Computed values

Calculations on Y2Ti3Ge4 in P21/c with r2SCAN yield an energy above hull of 0.0 meV/atom, a cohesive energy of 5.08 eV/atom, a states at Fermi level of 0.55 per eV per atom, an unenhanced Sommerfeld coefficient of 11.79 mJ/(mol K²) and a density of 6.01 g/cm³.
With r2SCAN, we obtain for Au₃Cu₈Hf in R3m, no. 160 an energy above hull of 57 meV/atom, a cohesive energy of 4.09 eV/atom, a states at Fermi level of 0.33 per eV per atom, an unenhanced Sommerfeld coefficient of 9.4 mJ/(mol K²), a density of 12.99 g/cm³ and a formation energy with spin-orbit coupling of -0.118 eV/atom.
With r²SCAN, harmonic, at constant volume, we obtain for GaCoMn in I4mm, no. 107 a harmonic heat capacity at 298 K by r2SCAN of 69.3 J/(mol K).
With r²SCAN+rVV10, we obtain for CaLaPS in R3m a vibrational entropy (50 K) of 9.6 J/(mol K), a vibrational entropy (100 K) of 37.6 J/(mol K), a vibrational entropy (200 K) of 88.8 J/(mol K), a vibrational entropy (298 K) of 124.8 J/(mol K), a vibrational entropy (600 K) of 192.0 J/(mol K) and a vibrational entropy (1000 K) of 242.4 J/(mol K).
With r²SCAN+rVV10, we obtain for TaSe₂S in Cmcm, no. 63 an energy above hull of 91 meV/atom, a cohesive energy of 4.95 eV/atom, a states at Fermi level of 0.37 per eV per atom, an unenhanced Sommerfeld coefficient of 3.52 mJ/(mol K²), a density of 7.40 g/cm³ and a formation energy with spin-orbit coupling of -0.742 eV/atom.
Calculations on zircon-type HfSiO₄ with r²SCAN, quasi-harmonic to first order, at constant pressure, with the electrons' part, if any yield a heat capacity at constant pressure at 300 K by r2SCAN of 100.2 J/(mol K).
With r²SCAN+rVV10, we obtain for amorphous zinc gallium indium zirconium oxide (Ga/(Zn+Ga+In+Zr) = 0.29, In/(Zn+Ga+In+Zr) = 0.22, Zr/(Zn+Ga+In+Zr) = 0.19) (remark: a learned potential made the glass) a vibrational entropy at 300 K of 2.57 k_B per atom and a zero-point energy of 63.8 meV/atom.
Calculations on InFeF₆ in R3̄, no. 148 with r²SCAN+U yield a vibrational entropy (50 K) of 16.0 J/(mol K), a vibrational entropy (100 K) of 55.2 J/(mol K), a vibrational entropy (200 K) of 133.6 J/(mol K), a vibrational entropy (298 K) of 196.0 J/(mol K), a vibrational entropy (600 K) of 322.4 J/(mol K) and a vibrational entropy (1000 K) of 421.6 J/(mol K).
Calculations on InZn₂Ca in Fm3̄m, no. 225 with r2SCAN yield an energy above hull of 140 meV/atom, a cohesive energy of 2.11 eV/atom, a states at Fermi level of 0.27 per eV per atom, an unenhanced Sommerfeld coefficient of 2.52 mJ/(mol K²) and a density of 5.86 g/cm³.
Calculations on Nb₅HfC₆ in C2/m, no. 12 with r2SCAN yield an energy above hull of 3 meV/atom, a cohesive energy of 7.74 eV/atom, a states at Fermi level of 0.33 per eV per atom, an unenhanced Sommerfeld coefficient of 9.5 mJ/(mol K²), a density of 8.66 g/cm³ and a formation energy with spin-orbit coupling of -0.718 eV/atom.
With PBEsol+DMFT, we obtain for Sr2Co3Ag4 in Fmmm (remark: not the ground state) an electronic heat capacity coefficient γ of 219.24 mJ/(mol K²).
Calculations on InGeTe₃ in P3̄1m, no. 162 with r²SCAN+rVV10 yield an isochoric heat capacity (50 K) of 63.5 J/(mol K), an isochoric heat capacity (100 K) of 97.5 J/(mol K), an isochoric heat capacity (200 K) of 116.0 J/(mol K), an isochoric heat capacity (298 K) of 120.5 J/(mol K), an isochoric heat capacity (600 K) of 123.5 J/(mol K) and an isochoric heat capacity (1000 K) of 124.5 J/(mol K).
Calculations on Ca2BiScO6 in P21/c with r²SCAN, harmonic yield a ratio of the lowest phonon gap's upper edge to its lower (1 if there is no gap) by r2SCAN of 1.04, a zero-point energy by r2SCAN of 59.4 meV per atom and a vibrational entropy at 298 K by r2SCAN of 206 J/(mol K).
With r2SCAN, we obtain for ordered Ba₀.₅Ca₀.₅Si in Amm2, no. 38 an energy above hull of 44 meV/atom, a cohesive energy of 3.89 eV/atom, a states at Fermi level of 0.30 per eV per atom, an unenhanced Sommerfeld coefficient of 1.42 mJ/(mol K²) and a density of 3.42 g/cm³.
With r2SCAN, we obtain for ordered CaAg₂In₀.₅Al₁.₅ in P4̄m2, no. 115 an energy above hull of 82 meV/atom, a cohesive energy of 3.13 eV/atom, a states at Fermi level of 0.42 per eV per atom, an unenhanced Sommerfeld coefficient of 5.00 mJ/(mol K²) and a density of 5.46 g/cm³.
With r2SCAN, we obtain for InCuPd in I4mm, no. 107 an energy above hull of 100 meV/atom, a cohesive energy of 3.75 eV/atom, a states at Fermi level of 0.32 per eV per atom, an unenhanced Sommerfeld coefficient of 2.25 mJ/(mol K²) and a density of 10.09 g/cm³.